Calculations on thallium nickel manganese chloride (Tl₂NiMnCl₆) (space group P4/mmm) with PBE+U yield a crystallographic density D_x of 4.86 g/cm3.